Simulation summary

DFT-HSE06 gives hexagonal InPtTi [P6$_{3}$/mmc] a lowest zone-centre optic mode frequency (negative when imaginary) of 56.59 cm⁻¹.

DFT-PBEsol gives B2 RuAl [Pm-3m] (+1.5% biaxial strain in the (110) plane) a lowest zone-centre optic mode frequency (negative when imaginary) of 291.2 cm⁻¹.